Calculated properties

| compound | space group | case | functional | transition level above valence band (0/-1) [eV] | transition level below conduction band (0/-1) [eV] |
|---|---|---|---|---|---|
| Na4CdU3N8 | R-3m | Li on Cd's site | r2SCAN with HSE06 band edges | 0.04 | 2.23 |